First-principles data

Crystal  Symmetry  Theory  Fröhlich α (electrons)  Stabilisation energy of the electron polaron [meV]  Electron-polaron mass m_pol [m0]  Fröhlich coupling constant α for holes  Polaron binding energy Ep (holes) [meV]  Average energy of the polar longitudinal-optic modes [meV]
ordered Ba0.5Sr0.5AgSF  P4mm  r2SCAN meta-GGA  2.18  66  0.61  4.24  135  29